crystal, space group, case, experimental value, theory, remark, result
HgTlCl₃, "Pnma, #62", -, -, LAK, -, formation energy -1.06 eV/atom
melilite-type Be₂Pr₂GeO₇, -, -, -, DFT-r2SCAN, -, quadrupole coupling size (Ge) 10.3 MHz; highest NQR line (Ge) 1.72 MHz
Ag₃AsS₂Te₂, "C2, #5", in the Ag₃SbS₂Te₂ lattice, -, HISS, -, calculated smallest direct gap 1.268 eV
Nb₂CaO₆, "Pbcn, #60", "XPS O 1s signal, reference: IrO2, in space group 136", -, DFT-r2SCAN, -, binding energy from the valence band top 527.59 eV; binding energy shift -2.41 eV; initial state part of the shift -3.78 eV; screening part of the shift 1.37 eV
Mg₂B, "P-3m1, #164", -, -, DFT-r2SCAN, -, lattice constant a 3.147 Å; lattice constant c 11.06 Å
RuNiScSi₂, "I-4m2, #119", -, -, DFT-r2SCAN, -, width of hyperbolic range 0.00 eV; mean interband ε2 from 800 to 2500 nm 32
CuKS, "Pnma, #62", -, -, DFT-PBEsol, -, lowest optical phonon at the zone centre (negative if imaginary) 24.96 cm⁻¹
Sn₂WTi₈, "Immm, #71", -, -, DFT-r2SCAN, -, nearest neighbours (Ti–W) 2.48 Å; nearest neighbours (Ti–Ti) 2.77 Å; nearest neighbours (Ti–Sn) 2.86 Å
Li4MnO4, P-1, -, -, r²SCAN+U, -, site moments (Mn) 2.48 μB
Sc₂GeSiO₇, "C2/m, #12", substitutionally disordered alloy, -, DFT-r2SCAN, -, volume 12.0 Å³/atom
K3Ac2NpSe6, C2/m, -, -, r²SCAN+rVV10, -, "electrons per atom (filled shells, K 3p) 6.0; band centre from the valence band top (filled shells, K 3p) -13.98 eV; electrons per atom (filled shells, Ac 6d) 1.8; electrons per atom (filled shells, Ac 5f) 0.4; band centre from the valence band top (filled shells, Ac 5f) -2.45 eV; electrons per atom (filled shells, Np 6d) 1.8"
non-crystalline In₀.₉W₀.₁Ox, -, -, -, r²SCAN+rVV10, a learned potential made the glass, harmonic heat capacity (500 K) 0.404 J/(g K); harmonic heat capacity (600 K) 0.416 J/(g K)
PtTi₃N, "R-3c, #167", -, -, the RPA on formation and cohesion (on r²SCAN's orbitals), from hcp Ti, formation energy by the RPA -1.239 eV per atom
Li₃ClBr₂, "Imm2, #44", -, -, CAM-B3LYP, -, calculated band gap 9.16 eV
InVO₈Se₂, "Pm, #6", hole carriers, -, r²SCAN + SOC, -, highest power factor over relaxation time (300 K) 4.7 ×10¹⁰ W/(m K² s); highest power factor over relaxation time (600 K) 8.3 ×10¹⁰ W/(m K² s); highest power factor over relaxation time (900 K) 11 ×10¹⁰ W/(m K² s)
ZnGeO₃ (010), "C2/c, #15", -, -, DFT-r2SCAN, -, surface ionization energy 7.50 eV
ZnCu₆Ni₅, "Cmmm, #65", -, -, DFT-r2SCAN, -, field gradient Vzz (Zn) -0.29 ×10²¹ V/m²; field gradient's asymmetry (Zn) 0.11; quadrupole coupling size (Zn) 0.864 MHz; highest NQR line (Zn) 0.259 MHz
Sc₄SbSeBr₄, "P2/c, #13", -, -, DFT-r2SCAN, -, density 4.40 g/cm³; energy above competing phases 17 meV/atom; cohesive energy 4.31 eV/atom; states at Fermi level 0.38 per eV per atom
NiAs-type BaO, -, -2.4% isotropic strain within the (11-20) plane, "unstrained BaO (rock-salt, Fm-3m): refractive index 1.98 (at 589 nm)", GW (G0W0 from PBEsol), -, onset of strong absorption (10 per μm) 4.855 eV; reflectance at 589 nm 12.01 %; refractive index at 589 nm 2.061; extinction coefficient at 589 nm 0.000; refractive index at 193 nm 2.324; extinction coefficient at 193 nm 0.796
Ti2Ni9Pd, P4/mmm, -, -, r²SCAN + SOC, -, "orbital moments (spins along c, Ti) -0.001 μB; orbital moments (spins along c, Pd) 0.035 μB; orbital moments (spins along a, Ti) -0.002 μB; orbital moments (spins along a, Pd) 0.025 μB"
Ag₂TlTeBr₈, "P2/m, #10", -, -, r²SCAN+rVV10, -, "band centre from the Fermi level (filled shells, Te 5s) -11.86 eV; electrons per atom (filled shells, Te 5p) 2.9; electrons per atom (filled shells, Br 4p) 5.3; band centre from the Fermi level (filled shells, Br 4p) -2.70 eV"
SnPt₂Ca₂, "Immm, #71", -, -, DFT-r2SCAN, -, interband ε2 (3 eV) 10; interband ε2 (5 eV) 6.9
Ni₇PdFe₄ (001), "P-1, #2", film thickness 6.1 Å, -, DFT-HSE06, -, density of states within about 0.2 eV of the Fermi level 0.330 states/eV per atom; spin polarisation near the Fermi level -32.34 %; largest spin moment on one atom 3.473 μB
AgLaSrTe₂S, "Cmcm, #63", hole carriers, -, HSE06 + SOC, -, highest power factor over relaxation time (300 K) 5.6 ×10¹⁰ W/(m K² s); highest power factor over relaxation time (600 K) 15 ×10¹⁰ W/(m K² s); highest power factor over relaxation time (900 K) 26 ×10¹⁰ W/(m K² s)